Simulation summary

Q: What does r²SCAN give for zinc-blende CuCl (F4̄3m, #216)?
A: The Cu 3d electron count per atom (filled states) is 9.9, the Cu 3d-band center vs. VBM (occupied states) is -1.30 eV, the Cl 3p electron count per atom (filled states) is 5.6 and the Cl 3p-band center vs. VBM (occupied states) is -5.67 eV.

Task: estimate the r²SCAN result for PbNaBrF₂ (P4mm, #99).
Answer: Pb 6s electron count per atom (filled states) 1.9, Pb 6s-band center vs. VBM (occupied states) -5.26 eV, Pb 6p electron count per atom (filled states) 0.8, Pb 6p-band center vs. VBM (occupied states) -2.88 eV, Br 4p electron count per atom (filled states) 5.5 and Br 4p-band center vs. VBM (occupied states) -0.80 eV

Task: estimate the r2SCAN+U result for MnNaCs₂F₆ (I4/mmm, #139).
Answer: Cs 5p electron count per atom (filled states) 5.9, Cs 5p-band center vs. VBM (occupied states) -6.10 eV, Mn 3d electron count per atom (filled states) 4.8, Mn 3d-band center vs. VBM (occupied states) -3.68 eV, F 2p electron count per atom (filled states) 5.7 and F 2p-band center vs. VBM (occupied states) -3.23 eV

Q: What does r²SCAN give for GaIn₃Ca₄ (P4/mmm, #123)?
A: The Ga 4p electron count per atom (filled states) is 2.7 and the centroid of the occupied Ga 4p PDOS (EF = 0) is -1.45 eV.